First-principles data

crystal & space group & theory & bulk modulus [GPa] \\
\hline
TiV3Mn4 & Pmmm & DFT (r2SCAN) & 66 \\
Pu$_{2}$Y & P6/mmm & DFT (r2SCAN) & 43 \\